Calculated properties

monoclinic OsZn₂Li₃O₆ (C2/m, No. 12) | r²SCAN | calculated minimum direct band gap 1.34 eV
monoclinic Ni₂GeSi (P2₁/m, No. 11), biaxially strained by -1.6% in the (100) plane | r²SCAN | density of states N(E) averaged over approximately E_F ± 0.2 eV 0.266 states/eV per atom
orthorhombic lithium aluminum disulfide (LiAlS₂) (Pmc2₁, No. 26) | HSE | calculated bandgap energy 4.4 eV
rhombohedral Cu₄CaP₂ (R3̄m, No. 166) | r²SCAN | calculated bandgap energy 0.0 eV
1T-hafnium(IV) sulfide | vdW-DF3-opt2 | volume 22 Å^3/atom
D022 hafnium trialuminide | PET-OMAD-S (machine-learned potential) | volume 17 Å^3/atom
AlBP2 (P-4m2), -2.25% biaxial strain in the (110) plane | GGA-PBEsol (remark: without LO-TO splitting) | highest-frequency Γ mode without LO–TO splitting 680 cm⁻¹
aluminium nitride (AlN), biaxially strained by +2% in the (0001) plane | r2SCAN+rVV10 | directional harmonic mean hole mass ⟨1/m_h*⟩⁻¹ 0.662 m0 | ΔE vs. the undeformed cell 12.01 meV per atom | mean in-plane stress (negative in compression) 9.106 GPa